{"formula": "body-centered cubic lead", "xc": "MACE-MPA-0 (machine-learned potential)", "remark": "doubtful: the cell is unstable against strain in DFT", "elastic stiffness c11 [GPa]": 31.65, "elastic stiffness c12 [GPa]": 39.90, "elastic stiffness c44 [GPa]": 14.43}